Simulation summary

Task: estimate the r²SCAN+rVV10 result for InSb-IV (Cmcm).
Answer: formation energy from the elements -0.1 eV atom⁻¹
When InSb (F-43m) is measured, the formation enthalpy is -30.5 kJ/mol (298.15 K).

Task: estimate the r²SCAN+rVV10 result for Be5ZnAs2Se3 (Imm2).
Answer: mean atomic volume 17 Å³/atom

Q: What does PBEsol give for Cu substituting for Sc in wolframite-type ScTaO4 (P2/c) (1 in 4)?
A: The total spin moment m_s of the cell is 2 μ_B and the maximum local spin moment is 0.930 μ_B.

Q: What does r²SCAN+D3(BJ) give for beta-GaS (shear strain of +1.12% between the [1-100] and [11-20] directions) (remark: without LO-TO splitting)?
A: The highest optical phonon frequency at Γ is 367 cm-1.
In the lab, unstrained GaS (β, P63/mmc) shows a highest zone-centre phonon of 359.9 cm⁻¹ (298 K, A1g mode, Raman).